First-principles data

* CaBi2O6 (P-31m), holes: r²SCAN+SOC (remark: The holes are so heavy that they may hop rather than move in bands, which the calculation assumes) Seebeck coefficient S at T = 900 K and doping concentration 1e+18 cm⁻³ 892 μV/K, Seebeck coefficient S at T = 900 K and doping concentration 1e+19 cm⁻³ 698 μV/K, Seebeck coefficient S at T = 900 K and doping concentration 1e+20 cm⁻³ 499 μV/K, Seebeck coefficient S at T = 900 K and doping concentration 1e+21 cm⁻³ 302 μV/K
* Ti3CoNi2 (P4/mmm): r2SCAN mean atomic volume 13.4 Å3/atom
* SrCeGd11Cu3O24 (P1): HSE06 mean atomic volume 13.9 Å3/atom
* YBi2MnO6 (P1): r²SCAN+U elastic tensor component C24 -14.2 GPa, elastic tensor component C25 -10.6 GPa, elastic tensor component C26 14.0 GPa, elastic tensor component C34 -12.5 GPa, elastic tensor component C35 -6.0 GPa, elastic tensor component C36 2.5 GPa
* SnSi3CGe3 (Pm): r2SCAN (remark: doubtful: the cell and its end members may not have kept one structure) energy relative to the composition-weighted average of Si4CGe3 and Sn4CGe3 in their Amm2 forms 18.12 meV per atom
* crystalline Mo3Ta on amorphous HfO2: r²SCAN with HSE06 band edges (remark: a learned potential made the glass; doubtful) Schottky barrier height for holes 3.908 eV
* SrGa2As2O7 (R32), O vacancy defect (Vac_O): HSE06 (remark: further charges may be stable; The perfect crystal gains by a distortion that a defect or a carrier set off in another calculation, so it is probably unstable at 0 K, and these numbers are for the undistorted form) (2+/0) thermodynamic transition level above the valence band edge 1.14 eV, (2+/0) thermodynamic transition level below the conduction band edge 4.24 eV
* zinc-blende boron monoarsenide, Ge at the As position (Ge_As), growth conditions most conducive to defect formation: r²SCAN with HSE06 band edges formation energy with the Fermi level at midgap 0.88 eV